r2SCAN+U predicts that As₄Ni₃O₁₆Zn₃ (P2₁/c) has a free path beyond which half of the heat is carried at 300 K by the Boltzmann equation in r2SCAN+U of 18.0 nm and a share of the heat-carrying phonons' scattering that is by four-phonon collisions at 300 K by the Boltzmann equation in r2SCAN+U of 11.8 %.